DFT results

CuV2O6 (copper(II) metavanadate) (P-1) | HSE06 | calculated E_g (direct): 3.73 eV
Rb2AgNp3S8 (P1) | HSE06 | calculated E_g (direct): 0.89 eV
LaInS2 (I41/amd) | HSE06 | calculated E_g (direct): 0.90 eV
KNaRuF6 (P-31c) | HSE06 | calculated E_g (direct): 2.49 eV
Rb2KRhF6 (Fm-3m) | HSE06 | calculated E_g (direct): 4.72 eV | calculated energy gap including spin-orbit interaction: 4.61 eV | calculated direct gap E_g,dir with spin-orbit coupling included: 4.61 eV
PbIn2S4 (Pnma) | HSE06 | calculated E_g (direct): 2.43 eV | calculated energy gap including spin-orbit interaction: 2.00 eV | calculated direct gap E_g,dir with spin-orbit coupling included: 2.35 eV
ZnMnSe2 (R3m) | HSE06 | calculated E_g (direct): 2.46 eV
Cu3P4S3I3 (Pnma) | HSE06 | calculated E_g (direct): 2.50 eV | calculated energy gap including spin-orbit interaction: 2.37 eV | calculated direct gap E_g,dir with spin-orbit coupling included: 2.37 eV
Li4Sr3Ge2N6 (C2/m) | HSE06 | calculated E_g (direct): 3.62 eV | calculated energy gap including spin-orbit interaction: 3.39 eV
LiNiCl4 (P-1) | HSE06 | calculated E_g (direct): 1.58 eV
C12H9AgN4O3 (P-1) | HSE06 | calculated E_g (direct): 3.52 eV | calculated energy gap including spin-orbit interaction: 3.46 eV
GeOF2 (C2/c) | HSE06 | calculated E_g (direct): 4.56 eV | density: 4.78 g cm⁻³ | energy above the convex hull of competing phases: 110 meV/atom
C16H13NO4S (P-1) | HSE06 | calculated E_g (direct): 3.56 eV | calculated energy gap including spin-orbit interaction: 3.44 eV
BeAlAsTe (Pmn21) | HSE06 | calculated E_g (direct): 2.25 eV
Bi2MoO6 (P2_1/c) | B3LYP (remark: it relaxed far from the starting structure) | calculated E_g (direct): 4.50 eV
LaMn2AmO6 (Pmc2_1) | HSE06 | calculated E_g (direct): 1.46 eV
TaCl4F (I-4) | HSE06 | calculated E_g (direct): 4.35 eV | calculated energy gap including spin-orbit interaction: 4.25 eV | calculated direct gap E_g,dir with spin-orbit coupling included: 4.25 eV
Li2CaCdCl6 (R3) | HSE06 | calculated E_g (direct): 5.79 eV | calculated energy gap including spin-orbit interaction: 5.71 eV
Sr3CaS4 (Cmmm) | HSE06 | calculated E_g (direct): 3.41 eV | calculated energy gap including spin-orbit interaction: 3.37 eV
Al5P3Se3 (Pmm2) | r2SCAN | calculated E_g (direct): 1.33 eV
Mn2GaO4 (P4122) | HSE06 | calculated E_g (direct): 2.83 eV
Cs4Sn2Ge7 (Fmm2) | HSE06 | calculated E_g (direct): 1.92 eV | calculated energy gap including spin-orbit interaction: 1.50 eV | density: 4.14 g cm⁻³ | energy above the convex hull of competing phases: 15 meV/atom
Ca5NbN5 (Pbcm) | HSE06 | calculated E_g (direct): 2.59 eV | calculated energy gap including spin-orbit interaction: 2.52 eV
Rb4CdSi2O7 (P-1) | HSE06 | calculated E_g (direct): 4.03 eV | calculated energy gap including spin-orbit interaction: 3.89 eV